Simulation summary

[r2SCAN meta-GGA] CaAu6Sn (P-1): σ_abs/V for a small spherical nanoparticle in water at λ = 400–700 nm = 22 μm²/μm³, σ_abs/V for a small spherical nanoparticle in water at λ = 700–1350 nm = 3.1 μm²/μm³
[r2SCAN+rVV10] CsVSe3 (C2221): σ_abs/V for a small spherical nanoparticle in water at λ = 400–700 nm = 15 μm²/μm³, σ_abs/V for a small spherical nanoparticle in water at λ = 700–1350 nm = 3.6 μm²/μm³
[r2SCAN meta-GGA] Pd₄MgSc₂La (R3̄m, no. 166): σ_abs/V for a small spherical nanoparticle in water at λ = 400–700 nm = 26 μm²/μm³, σ_abs/V for a small spherical nanoparticle in water at λ = 700–1350 nm = 4.2 μm²/μm³
[r2SCAN+rVV10] Y₄Se₂S (R3̄m, no. 166): σ_abs/V for a small spherical nanoparticle in water at λ = 400–700 nm = 36 μm²/μm³, σ_abs/V for a small spherical nanoparticle in water at λ = 700–1350 nm = 10 μm²/μm³
[r2SCAN meta-GGA] Ir₅ZrSc₄ (P4/mmm, no. 123): σ_abs/V for a small spherical nanoparticle in water at λ = 400–700 nm = 20 μm²/μm³, σ_abs/V for a small spherical nanoparticle in water at λ = 700–1350 nm = 3.7 μm²/μm³
[r2SCAN meta-GGA] Ga₂Au₃Ag₃ (Cmcm, no. 63): σ_abs/V for a small spherical nanoparticle in water at λ = 400–700 nm = 22 μm²/μm³, σ_abs/V for a small spherical nanoparticle in water at λ = 700–1350 nm = 1.9 μm²/μm³
[r2SCAN meta-GGA] RhP₂ (Pnnm, no. 58): σ_abs/V for a small spherical nanoparticle in water at λ = 400–700 nm = 6.8 μm²/μm³, σ_abs/V for a small spherical nanoparticle in water at λ = 700–1350 nm = 3.3 μm²/μm³
[r2SCAN meta-GGA] IrFe₂Nb (P4/mmm, no. 123): σ_abs/V for a small spherical nanoparticle in water at λ = 400–700 nm = 10 μm²/μm³, σ_abs/V for a small spherical nanoparticle in water at λ = 700–1350 nm = 3.6 μm²/μm³
[r2SCAN meta-GGA] Hf3Ni4Ge4 (Immm): σ_abs/V for a small spherical nanoparticle in water at λ = 400–700 nm = 12 μm²/μm³, σ_abs/V for a small spherical nanoparticle in water at λ = 700–1350 nm = 4.5 μm²/μm³
[r2SCAN meta-GGA] Ag4Au (C2/m): σ_abs/V for a small spherical nanoparticle in water at λ = 400–700 nm = 50 μm²/μm³, σ_abs/V for a small spherical nanoparticle in water at λ = 700–1350 nm = 0.60 μm²/μm³
[r2SCAN meta-GGA] RhB (Pnma, no. 62): σ_abs/V for a small spherical nanoparticle in water at λ = 400–700 nm = 9.7 μm²/μm³, σ_abs/V for a small spherical nanoparticle in water at λ = 700–1350 nm = 2.2 μm²/μm³
[r2SCAN meta-GGA] PtNi₃Si₄ (Pm, no. 6): σ_abs/V for a small spherical nanoparticle in water at λ = 400–700 nm = 13 μm²/μm³, σ_abs/V for a small spherical nanoparticle in water at λ = 700–1350 nm = 7.2 μm²/μm³
[r2SCAN meta-GGA] Sc4In3Ge (Pmm2): σ_abs/V for a small spherical nanoparticle in water at λ = 400–700 nm = 18 μm²/μm³, σ_abs/V for a small spherical nanoparticle in water at λ = 700–1350 nm = 8.0 μm²/μm³
[r2SCAN meta-GGA] In₃Pt₂Ba₄ (C2/m, no. 12): σ_abs/V for a small spherical nanoparticle in water at λ = 400–700 nm = 27 μm²/μm³, σ_abs/V for a small spherical nanoparticle in water at λ = 700–1350 nm = 6.6 μm²/μm³
[r2SCAN meta-GGA] Bi₃Au₂Pd₄ (C2/m, no. 12): σ_abs/V for a small spherical nanoparticle in water at λ = 400–700 nm = 15 μm²/μm³, σ_abs/V for a small spherical nanoparticle in water at λ = 700–1350 nm = 4.0 μm²/μm³
[r2SCAN meta-GGA] Ti2TaV2B6 (Cmmm): σ_abs/V for a small spherical nanoparticle in water at λ = 400–700 nm = 12 μm²/μm³, σ_abs/V for a small spherical nanoparticle in water at λ = 700–1350 nm = 5.0 μm²/μm³
[r2SCAN meta-GGA] Ti3CoNi2 (P4/mmm): σ_abs/V for a small spherical nanoparticle in water at λ = 400–700 nm = 10 μm²/μm³, σ_abs/V for a small spherical nanoparticle in water at λ = 700–1350 nm = 7.9 μm²/μm³
[r2SCAN meta-GGA] RhHf₃O (Cmcm, no. 63): σ_abs/V for a small spherical nanoparticle in water at λ = 400–700 nm = 17 μm²/μm³, σ_abs/V for a small spherical nanoparticle in water at λ = 700–1350 nm = 5.0 μm²/μm³
[r2SCAN+U] CaLaNiO4 (I4mm): σ_abs/V for a small spherical nanoparticle in water at λ = 400–700 nm = 7.9 μm²/μm³, σ_abs/V for a small spherical nanoparticle in water at λ = 700–1350 nm = 16 μm²/μm³
[r2SCAN meta-GGA] Al₈ZrHf₃ (P3m1, no. 156): σ_abs/V for a small spherical nanoparticle in water at λ = 400–700 nm = 11 μm²/μm³, σ_abs/V for a small spherical nanoparticle in water at λ = 700–1350 nm = 3.9 μm²/μm³
[r2SCAN meta-GGA] PrMo2Si2C (P4/mmm): σ_abs/V for a small spherical nanoparticle in water at λ = 400–700 nm = 13 μm²/μm³, σ_abs/V for a small spherical nanoparticle in water at λ = 700–1350 nm = 5.1 μm²/μm³
[r2SCAN meta-GGA] Cu₂NiCa (R3m, no. 160): σ_abs/V for a small spherical nanoparticle in water at λ = 400–700 nm = 20 μm²/μm³, σ_abs/V for a small spherical nanoparticle in water at λ = 700–1350 nm = 7.8 μm²/μm³
[r2SCAN meta-GGA] Sc3Hf2TaN6 (C2/m): σ_abs/V for a small spherical nanoparticle in water at λ = 400–700 nm = 52 μm²/μm³, σ_abs/V for a small spherical nanoparticle in water at λ = 700–1350 nm = 2.5 μm²/μm³
[r2SCAN meta-GGA] Ni2S (C2/c): σ_abs/V for a small spherical nanoparticle in water at λ = 400–700 nm = 20 μm²/μm³, σ_abs/V for a small spherical nanoparticle in water at λ = 700–1350 nm = 6.8 μm²/μm³
[r2SCAN meta-GGA] In₄RhNiBa₂ (Amm2, no. 38): σ_abs/V for a small spherical nanoparticle in water at λ = 400–700 nm = 21 μm²/μm³, σ_abs/V for a small spherical nanoparticle in water at λ = 700–1350 nm = 7.1 μm²/μm³
[r2SCAN meta-GGA] CuSc₃C₄ (Immm, no. 71): σ_abs/V for a small spherical nanoparticle in water at λ = 400–700 nm = 19 μm²/μm³, σ_abs/V for a small spherical nanoparticle in water at λ = 700–1350 nm = 8.9 μm²/μm³
[r2SCAN meta-GGA] PdCaP (I4₁md, no. 109): σ_abs/V for a small spherical nanoparticle in water at λ = 400–700 nm = 22 μm²/μm³, σ_abs/V for a small spherical nanoparticle in water at λ = 700–1350 nm = 12 μm²/μm³
[r2SCAN meta-GGA] SnAl₂Au₄ (R3̄m, no. 166): σ_abs/V for a small spherical nanoparticle in water at λ = 400–700 nm = 9.6 μm²/μm³, σ_abs/V for a small spherical nanoparticle in water at λ = 700–1350 nm = 2.4 μm²/μm³
[r2SCAN meta-GGA] Pd₈W (I4/mmm, no. 139): σ_abs/V for a small spherical nanoparticle in water at λ = 400–700 nm = 8.8 μm²/μm³, σ_abs/V for a small spherical nanoparticle in water at λ = 700–1350 nm = 2.7 μm²/μm³
[r2SCAN meta-GGA] PdSbS (Pca2₁, no. 29): σ_abs/V for a small spherical nanoparticle in water at λ = 400–700 nm = 14 μm²/μm³, σ_abs/V for a small spherical nanoparticle in water at λ = 700–1350 nm = 6.1 μm²/μm³
[r2SCAN meta-GGA] Fe2CoNi3 (Cmmm): σ_abs/V for a small spherical nanoparticle in water at λ = 400–700 nm = 12 μm²/μm³, σ_abs/V for a small spherical nanoparticle in water at λ = 700–1350 nm = 5.0 μm²/μm³
[r2SCAN meta-GGA] InTaFe₂ (Fm3̄m, no. 225): σ_abs/V for a small spherical nanoparticle in water at λ = 400–700 nm = 12 μm²/μm³, σ_abs/V for a small spherical nanoparticle in water at λ = 700–1350 nm = 4.6 μm²/μm³